First-principles data

r²SCAN run on Li7SbO6 (space group #146) finished: Cv (T = 50 K) = 14 J/(mol K), Cv (T = 100 K) = 64 J/(mol K), Cv (T = 200 K) = 179 J/(mol K), Cv (T = 298 K) = 248 J/(mol K), Cv (T = 600 K) = 318 J/(mol K), Cv (T = 1000 K) = 337 J/(mol K)
r²SCAN run on Ba4Nb4O11 (space group #123) finished: distance to the convex hull = 83 meV per atom, E_coh = 6.36 eV atom⁻¹, D(EF) = 0.22 per eV per atom, band-structure Sommerfeld coefficient γ_band = 10.1 mJ/(mol K²), ρ_calc = 6.61 g cm⁻³
r²SCAN run on MgTiRuIr (space group #216) finished: distance to the convex hull = 45 meV per atom, E_coh = 5.58 eV atom⁻¹, D(EF) = 0.66 per eV per atom, band-structure Sommerfeld coefficient γ_band = 6.20 mJ/(mol K²), ρ_calc = 10.44 g cm⁻³, heat of formation with spin-orbit effects included = -0.618 eV atom⁻¹
r²SCAN run on HfS2 (hafnium(IV) sulfide) (space group #227) finished: Cv (T = 50 K) = 17.4 J/(mol K), Cv (T = 100 K) = 38.1 J/(mol K), Cv (T = 200 K) = 60.6 J/(mol K), Cv (T = 298 K) = 67.8 J/(mol K), Cv (T = 600 K) = 72.9 J/(mol K), Cv (T = 1000 K) = 74.1 J/(mol K)